Compound; Symmetry; System; Method; Result
stannite Cu2CdSiTe4; I-42m; -3% uniaxial strain along [100], other dimensions held; HSE06; minimum optical phonon frequency ω_min at the Γ point (imaginary modes negative) 41.74 cm⁻¹
Ba4AuZn2; Cmcm, No. 63; -; r2SCAN; atomic volume 42.9 Å³/atom
CaMgGe; Pnma, No. 62; T = 300 K; r2SCAN; "median phonon mean free path for heat conduction 26 nm; median group velocity vg of the heat carriers 3.0 km/s; median relaxation time of heat-carrying phonons 9.0 ps"
Co2NiAl; Fm-3m, No. 225; -; PBEsol; orbital magnetic moment μL of the most magnetic species 0.032 μ_B
PdPt3; I4/mmm, No. 139; (213) facet; r2SCAN; E_surf 1.83 J/m2
lithium copper fluorosulfate; C2/c, No. 15; -; r2SCAN; "44 component of the elastic stiffness tensor in Voigt notation 18.5 GPa; 55 component of the elastic stiffness tensor in Voigt notation 25.2 GPa; 66 component of the elastic stiffness tensor in Voigt notation 32.2 GPa; 15 component of the elastic stiffness tensor in Voigt notation -17.6 GPa; 25 component of the elastic stiffness tensor in Voigt notation -5.2 GPa; 35 component of the elastic stiffness tensor in Voigt notation 1.1 GPa"
TlYbSe2; P6_3/mmc, No. 194; -; HSE06; electron band mass 0.34 mₑ
BaNbF6; C2/m; -; r2SCAN; Weiss temperature θW -0.57 K